{"compound": "Pd₆AuIn₈", "space_group": "R-3, No. 148", "method": "DFT-r2SCAN", "elastic tensor component C11 [GPa]": 151, "elastic tensor component C12 [GPa]": 86.4, "elastic tensor component C13 [GPa]": 77.1, "elastic tensor component C33 [GPa]": 192, "elastic tensor component C44 [GPa]": 35.1, "elastic tensor component C14 [GPa]": -0.5}
{"compound": "Pb2(CO3)Br2", "space_group": "P4/mbm", "method": "DFT-r2SCAN", "elastic tensor component C11 [GPa]": 67.6, "elastic tensor component C12 [GPa]": 32.9, "elastic tensor component C13 [GPa]": 22.7, "elastic tensor component C33 [GPa]": 81.4, "elastic tensor component C44 [GPa]": 6.5, "elastic tensor component C66 [GPa]": 26.0}
{"compound": "Rh₂Pd₂Pt₃", "space_group": "C2/m, No. 12", "method": "DFT-r2SCAN", "elastic tensor component C44 [GPa]": 123, "elastic tensor component C55 [GPa]": 76.9, "elastic tensor component C66 [GPa]": 119, "elastic tensor component C15 [GPa]": -18.1, "elastic tensor component C25 [GPa]": -2.7, "elastic tensor component C35 [GPa]": 24.0}
{"compound": "FeRh2Pt8", "space_group": "C2/m", "method": "DFT-r2SCAN", "elastic tensor component C11 [GPa]": 388, "elastic tensor component C12 [GPa]": 210, "elastic tensor component C13 [GPa]": 155, "elastic tensor component C22 [GPa]": 346, "elastic tensor component C23 [GPa]": 212, "elastic tensor component C33 [GPa]": 393}
{"compound": "magnesium hexafluoroarsenate (Mg(AsF₆)₂)", "space_group": "P-1, No. 2", "method": "r2SCAN+rVV10", "elastic tensor component C24 [GPa]": 0.7, "elastic tensor component C25 [GPa]": 0.5, "elastic tensor component C26 [GPa]": 1.1, "elastic tensor component C34 [GPa]": -0.8, "elastic tensor component C35 [GPa]": -3.8, "elastic tensor component C36 [GPa]": 2.6}
{"compound": "Gd2MoO3(SeO3)3", "space_group": "P-1", "method": "DFT-r2SCAN", "elastic tensor component C24 [GPa]": -1.0, "elastic tensor component C25 [GPa]": 7.2, "elastic tensor component C26 [GPa]": -7.1, "elastic tensor component C34 [GPa]": -1.7, "elastic tensor component C35 [GPa]": -0.7, "elastic tensor component C36 [GPa]": -4.0}
{"compound": "V7Co", "space_group": "I4/mmm", "method": "DFT-r2SCAN", "elastic tensor component C33 [GPa]": 275, "elastic tensor component C44 [GPa]": 46.9, "elastic tensor component C66 [GPa]": 99.3}
{"compound": "La2Pt2O5", "space_group": "P42/m", "method": "DFT-r2SCAN", "elastic tensor component C16 [GPa]": 15.6}